DFT results

Calculations on CsK2Ga9 (space group #119) with r2SCAN yield a mean Bader basin volume (Cs) of 33.9 Å³, a mean Bader basin volume (K) of 22.0 Å³ and a mean Bader basin volume (Ga) of 24.1 Å³.
Calculations on HfNbV4 (space group #216) with r2SCAN yield a mean Bader basin volume (Hf) of 15.5 Å³, a mean Bader basin volume (Nb) of 18.6 Å³ and a mean Bader basin volume (V) of 14.9 Å³.
Calculations on Y4ScAg (space group #123) with r2SCAN yield a mean Bader basin volume (Y) of 25.7 Å³, a mean Bader basin volume (Sc) of 34.2 Å³ and a mean Bader basin volume (Ag) of 32.9 Å³.
Calculations on Zr2NiGe (space group P21/m) with r2SCAN yield a mean Bader basin volume (Zr) of 15.2 Å³, a mean Bader basin volume (Ni) of 18.9 Å³ and a mean Bader basin volume (Ge) of 22.3 Å³.
Calculations on Ba4Mg3 (space group #166) with r2SCAN yield a mean Bader basin volume (Ba) of 41.9 Å³ and a mean Bader basin volume (Mg) of 55.2 Å³.
Calculations on BaSrTi2N4 (space group P4mm) with r2SCAN yield a mean Bader basin volume (Ba) of 23.7 Å³, a mean Bader basin volume (Sr) of 18.2 Å³, a mean Bader basin volume (Ti) of 8.0 Å³ and a mean Bader basin volume (N) of 16.1 Å³.
Calculations on C17H26N2O9 (space group #1) with r2SCAN+rVV10 yield a mean Bader basin volume (C) of 7.3 Å³, a mean Bader basin volume (H) of 5.9 Å³, a mean Bader basin volume (O) of 16.3 Å³ and a mean Bader basin volume (N) of 12.9 Å³.
With r2SCAN, we obtain for CrRh3Ga2 (space group #164) a mean Bader basin volume (Cr) of 9.8 Å³, a mean Bader basin volume (Rh) of 16.6 Å³ and a mean Bader basin volume (Ga) of 11.1 Å³.
With r2SCAN, we obtain for Nb2CoIr9 (space group #123) a mean Bader basin volume (Nb) of 10.8 Å³, a mean Bader basin volume (Co) of 9.6 Å³ and a mean Bader basin volume (Ir) of 15.8 Å³.
Calculations on Fe3Pd4Au (space group Pmma) with r2SCAN yield a mean Bader basin volume (Fe) of 11.2 Å³, a mean Bader basin volume (Pd) of 16.1 Å³ and a mean Bader basin volume (Au) of 17.4 Å³.
With r2SCAN+rVV10, we obtain for NpSe2Br2 (space group C2/m) a mean Bader basin volume (Np) of 19.5 Å³, a mean Bader basin volume (Se) of 31.7 Å³ and a mean Bader basin volume (Br) of 34.7 Å³.
With r2SCAN, we obtain for TiVP2 (space group #164) a mean Bader basin volume (Ti) of 9.5 Å³, a mean Bader basin volume (V) of 9.9 Å³ and a mean Bader basin volume (P) of 20.5 Å³.
Calculations on Mg3Cu4Ge2 (space group #189) with r2SCAN yield a mean Bader basin volume (Mg) of 6.1 Å³, a mean Bader basin volume (Cu) of 16.6 Å³ and a mean Bader basin volume (Ge) of 27.2 Å³.
Calculations on RaS2O7 (space group #2) with r2SCAN yield a mean Bader basin volume (Ra) of 28.5 Å³, a mean Bader basin volume (S) of 3.8 Å³ and a mean Bader basin volume (O) of 16.9 Å³.
Calculations on CdTcO4I (space group #12) with r2SCAN yield a mean Bader basin volume (Cd) of 16.7 Å³, a mean Bader basin volume (Tc) of 11.6 Å³, a mean Bader basin volume (O) of 17.9 Å³ and a mean Bader basin volume (I) of 47.0 Å³.
Calculations on Co5Ge2 (space group #185) with r2SCAN yield a mean Bader basin volume (Co) of 11.0 Å³ and a mean Bader basin volume (Ge) of 13.3 Å³.